DFT results

## Sb in P6$_{3}$/mmc
r2SCAN results
cell volume: 54.20 Å³
number of atoms in the cell: 2

## Sn$_{2}$In$_{2}$Au in C2/m
PBE results
cell volume: 256.9 Å³
number of formula units Z: 2
volume per atom: 25.69 Å³

## V$_{3}$Tl$_{5}$O$_{12}$ in Ia$\bar{3}$d
r²SCAN+U results
cell volume (160 atoms): 2459 Å³
volume per atom: 15.37 Å³

## Al$_{2}$Ga$_{2}$P$_{3}$N in I$\bar{4}$2m
LDA results
cell volume (Z = 4): 546.4 Å³